r2SCAN meta-GGA predicts that Li2PdH (space group P3m1) has a conventional cell volume (Z = 1) of 46.28 Å³. BEEF-vdW predicts that Ti3Ru (space group Fm-3m) has a unit cell volume (16 atoms) of 252.4 Å³. r2SCAN meta-GGA predicts that Rh₃H₈ (space group I4/mmm) has a cell volume V of 146.7 Å³ and a number of formula units Z of 2. r2SCAN meta-GGA predicts that CaCuAgSn₂ (space group I4̄m2) has a unit cell volume of 230.3 Å³ and a number of formula units Z of 2. r2SCAN meta-GGA predicts that Na2As (space group I4/mcm) has a volume of the conventional unit cell of 311.9 Å³ and a number of atoms in the cell of 12. r2SCAN+rVV10 predicts that wurtzite-derived CdGeN₂ has a unit cell volume of 208.2 Å³ and a number of atoms in the cell of 16. DFT-LDA gives LuLiSTe (space group R-3m) a unit cell volume (hexagonal axes) of 542.2 Å³, a number of atoms in the cell of 24 and a volume per atom of 22.59 Å³. PET-OMat-S (machine-learned potential) gives HfPd₅Zn (space group P4/mmm) a unit cell volume of 115.7 Å³, a number of formula units Z of 1 and a volume per atom of 16.53 Å³. MACE-MPA-0 (machine-learned potential) gives Ba₂UCdO₆ (space group Fm3̄m) a unit-cell volume of 672.1 Å³, a number of atoms in the cell of 40 and a volume per atom of 16.80 Å³. optB88-vdW predicts that CsBaSb (space group P4/nmm) has a cell volume V (6 atoms) of 307.0 Å³. r2SCAN meta-GGA gives Na₃MnH₈ (space group I4̄2m) a unit cell volume (24 atoms) of 210.2 Å³. optB88-vdW gives NbMo₂PtTe₈ (space group P2/m) a unit cell volume of 333.9 Å³ and a number of formula units Z of 1. SevenNet-l3i5 (machine-learned potential) predicts that SrScNi₂Ga₂ (space group P3̄m1) has a cell volume V of 116.7 Å³ and a number of formula units Z of 1. DFT (PBEsol) predicts that BAl5N4P2 (space group P3m1) has a volume of the unit cell (12 atoms) of 145.3 Å³ and a volume per atom of 12.11 Å³. MS0 gives ScAgTe2 (space group P-421m) a unit-cell volume (Z = 2) of 212.6 Å³. AM05 predicts that Rb₃TaS₄ (space group I4̄3m) has a cell volume of 534.1 Å³ and a number of formula units Z of 2. MACE-MPA-0 (machine-learned potential) gives SrCaHfSnO₆ (space group I4̄) a volume of the unit cell (20 atoms) of 268.3 Å³. DFT (PBE) predicts that Hf2TiSi3C6 (space group Cm) has a unit-cell volume of 306.6 Å³ and a number of atoms in the cell of 24. SevenNet-0 (machine-learned potential) gives Y2Cu2Sn (space group P2/m) a unit cell volume of 106.6 Å³, a number of formula units Z of 1 and a volume per atom of 21.32 Å³. PET-MAD-S 1.6 (machine-learned potential) gives ordered K₀.₄Na₀.₆H (space group C2/m) a volume of the unit cell of 341.9 Å³, a number of atoms in the cell of 20 and a volume per atom of 17.09 Å³. DFT (PBEsol) gives ZrAuCuSn (space group F4̄3m) a volume of the unit cell (Z = 4) of 289.1 Å³. rev-vdW-DF2 gives Hg2GeTe4 (space group I-4) a cell volume (Z = 2) of 476.2 Å³ and a volume per atom of 34.02 Å³. DFT (PBE) gives CsMn₂P₂ (space group I4/mmm) a volume of the conventional unit cell (Z = 2) of 215.5 Å³ and a volume per atom of 21.55 Å³. r2SCAN meta-GGA predicts that V₃Mo₃B₄ (space group Amm2) has a unit cell volume (20 atoms) of 210.8 Å³.